r2SCAN+rVV10 predicts that Al2B5N4As3 [R3m] has a volume of the unit cell (hexagonal axes, 42 atoms) of 452.3 Å³. AM05 gives chalcopyrite-type LiPN$_2$ a volume of the unit cell of 149.5 Å³, a number of atoms in the cell of 16 and a volume per atom of 9.346 Å³. GFN1-xTB (tight binding) gives WMo3S8 [Pmm2] (remark: doubtful: it relaxed to a cell whose proportions differ from the given one's by over 8%) a volume of the unit cell (12 atoms) of 210.9 Å³. PBEsol predicts that AlTaO$_4$ [Pbcn, #60] has a volume of the unit cell of 240.5 Å³ and a number of formula units Z of 4. r²SCAN predicts that CoPt$_2$ [I4/mmm, #139] has a volume of the unit cell (Z = 2) of 84.12 Å³. SevenNet-0 (machine-learned potential) predicts that Ta$_2$AlWN$_2$ [P2$_1$/m, #11] has a volume of the unit cell (Z = 2) of 147.5 Å³. LDA predicts that InAl2P2As [I-4m2] has a volume of the unit cell (Z = 2) of 267.2 Å³. r²SCAN predicts that Ba(SCN)$_2$ [I4cm, #108] has a volume of the unit cell (Z = 4) of 629.2 Å³.